1. triclinic AgAlSi₃O₈ [P1̄, triclinic]: r²SCAN rms vibrational amplitude of Si in the a direction at 298 K 0.088 Å, rms vibrational amplitude of Si in the b direction at 298 K 0.076 Å, √⟨u_c²⟩ of Si at 298 K 0.082 Å, rms vibrational amplitude of O in the a direction at 298 K 0.125 Å, rms vibrational amplitude of O in the b direction at 298 K 0.111 Å, √⟨u_c²⟩ of O at 298 K 0.115 Å